Calculated properties

With AMSET without the carriers' screening of phonons (r²SCAN's bands fitted to HSE06's, with spin-orbit coupling), we obtain for copper magnesium aluminum selenide (CuMg2AlSe4) (I-42m) a μ_e (AMSET, 600 K) of 109 cm2/V·s, a maximum n-type power factor at 600 K (AMSET) of 4.3 μW/(cm K²), a thermoelectric power from AMSET for 10¹⁹ electrons/cm³ at 600 K of -185 μV K⁻¹, a ZT at optimal n-type doping (T = 600 K, assumed κ_L) of 0.22, an AMSET-calculated n-type mobility at 600 K along the axis with the second-highest mobility of 107 cm2/V·s and an intrinsic electron–polar-phonon scattering rate at 600 K of 74.9 per ps.
Calculations on LaY3Se6 (P21/m) with AMSET without the carriers' screening of phonons (r²SCAN's bands fitted to HSE06's, with spin-orbit coupling) yield a μ_e (AMSET, 600 K) of 9 cm2/V·s, a maximum n-type power factor at 600 K (AMSET) of 3.1 μW/(cm K²), a thermoelectric power from AMSET for 10¹⁹ electrons/cm³ at 600 K of -338 μV K⁻¹, a ZT at optimal n-type doping (T = 600 K, assumed κ_L) of 0.17, an AMSET-calculated n-type mobility at 600 K along the axis with the second-highest mobility of 7 cm2/V·s and an intrinsic electron–polar-phonon scattering rate at 600 K of 266.8 per ps.